Task: estimate the DFT (r2SCAN) result for LaPt₂ on top of InGaP₂(110).
Answer: energy per unit interface area 0.19 J m-2